First-principles data

YbAgBi [P63mc] by HSE -> computed band gap 0.0 eV
P2V [#12], +0.8% uniaxial deformation along [001] by HSE -> computed band gap 0.0 eV
AcH6NaRu [#156] by HSE -> computed band gap 2.6 eV
InMgSb [#160] by SOGGA -> computed band gap 0.0 eV
RuBrCl5 [C2/c] by HSE -> computed band gap 1.9 eV
LaO6SrTi2 [#121] by HSE -> computed band gap 0.0 eV
Cl4Cu2Mg [#39] by PBEsol0 -> computed band gap 3.5 eV
C4Hf3Nb [#194] by GGA-PBEsol -> computed band gap 0.0 eV